1. Br6 Cu1 Rb2 Sc1 [Fm-3m]: r²SCAN+rVV10 ⟨q_Bader⟩(Rb) 0.87 e, ⟨q_Bader⟩(Cu) 0.65 e, ⟨q_Bader⟩(Sc) 1.89 e, ⟨q_Bader⟩(Br) -0.71 e
2. M-type gadolinium tantalate [C2/c]: r²SCAN, quasi-harmonic to first order direction-averaged linear expansion coefficient α_L(300 K) computed with the r2SCAN functional 8.5 ppm/K, linear thermal expansivity α averaged from 300 K to 1000 K using the r2SCAN meta-GGA 9.5 ppm/K, r2SCAN Grüneisen parameter γ at 300 K 1.54, thermal pressure coefficient αK_T at 300 K calculated with r²SCAN 3.87 MPa/K
3. Mg3 N1 Sb1 [Pm-3m]: r²SCAN shifted to the HSE06 gap RI (long-wavelength limit) 3.18, optical permittivity ε_opt 10.1, RI at 589 nm 3.64, direct optical absorption onset E_onset at 1 μm⁻¹ 1.58 eV, computed excess of the optical onset over the energy gap 0.16 eV, direct optical absorption onset E_onset at 10 μm⁻¹ 2.47 eV
4. Cd3 Mg1 S1 Se3 [R3m], +2% biaxial strain in the (0001) plane, other dimensions held: PET-OMat-S (machine-learned potential) (remark: without LO-TO splitting) maximum zone-center phonon frequency (no LO-TO splitting) 281 cm-1
5. ScVP [P4/nmm]: r²SCAN net spin moment 0.00 μB/atom
6. Mg6 Pd1 Rh1 [I4/mmm]: r²SCAN wavelength of the reflectance dip 600 nm, R at the reflectance dip 61 %
7. CsTl2PuBr6 [P21/c]: r²SCAN+U modulus of the Pu atomic spin moment with SO coupling 4.64 μB, net spin magnetic moment including spin–orbit interaction 4.85 μB per formula unit
8. 51R-silicon carbide [R3m]: GW (G₀W₀@r²SCAN) computed smallest direct band-gap energy E_g,dir 4.54 eV, Z factor at the valence band edge 0.80, spectral weight of the quasiparticle peak at the CBM 0.83 [experiment: SiC (3C, F-43m): smallest direct gap 6.0 eV (298 K)]
9. Ca2Rh4Sn3Ge [P-4m2]: r²SCAN volume 20.5 Å^3/atom
10. Br2 Ca3 Fe2 O5 [I4/mmm], -3% biaxial strain in the (001) plane: HSE06+D3(BJ) maximum local spin moment 4.215 μB
11. Au4Ag [I4/mmm]: PET-OMat-S (machine-learned potential) lowest optical phonon frequency at Γ (imaginary shown as negative) 36.51 cm-1
12. Cs1 H4 O5 Sb1 [P-1]: r²SCAN stiffness coefficient c24 -1.4 GPa, stiffness coefficient c25 1.8 GPa, stiffness coefficient c26 4.0 GPa, stiffness coefficient c34 -7.8 GPa, stiffness coefficient c35 -3.9 GPa, stiffness coefficient c36 5.1 GPa
13. BaPt2S4 [P21/m]: r²SCAN stiffness coefficient c46 -3.3 GPa
14. Hf1 Mg1 N2 [R-3m]: r²SCAN ρ 8.55 g cm⁻³, ΔE vs. competing phases 13 meV atom⁻¹, cohesion energy 6.08 eV/atom
15. 6H-perovskite Ba3CaRu2O9, He_i: r²SCAN E_b of one added He atom -1.06 eV, V(host + one He atom) − V(host) 8.8 Å³, change in total magnetic moment of the cell on adding one He atom 0.00 μB
16. Bi2 Ca1 P2 Pt7 [I4/mmm]: r²SCAN width of the hyperbolic region 0.00 eV, interband ε_2 averaged over 800–2500 nm 41
17. VPt3/3C-SiC(110) Schottky junction: r²SCAN specific interfacial energy 0.90 J/m2
18. C1 Ge1 Sn2 [P3m1]: GGA-PBEsol (remark: without LO-TO splitting) maximum zone-center phonon frequency (no LO-TO splitting) 551 cm-1
19. BaMnO3 (barium manganite) [P63mc]: r²SCAN local spin moment on Mn 2.39 μB [experiment: BaMnO3 (hexagonal, P63/mmc): ordered moment 3 μB (for Mn, 1.8 K)]
20. orthorhombic AGS: r²SCAN+rVV10 ΔH_f -0.62 eV/atom [experiment: AgGaS2 (I-42d): formation enthalpy -302.8 kJ/mol (298 K, EMF)]
21. Mn1 Rh1 Si1 Ti1 [F-43m]: r²SCAN static dielectric constant 53.0
22. Ba4 Pt3 [I-43d]: r²SCAN Drude plasma frequency 2.00 eV, square root of the mean-square Fermi velocity 3.40 ×10⁵ m/s, ρ_0 × λ 46.3 ×10⁻¹⁶ Ω m²
23. Cd1 Mg1 S2 [P3m1], -1% uniaxial strain along [1-100]: CHGNet 0.3.0+D3(BJ) (machine-learned potential) ΔE vs. the undeformed cell 0.181 meV atom⁻¹, uniaxial normal stress (compression negative) -0.193 GPa
24. Hf3 Mg1 N1 [Pm-3m]: r²SCAN B_0 144 GPa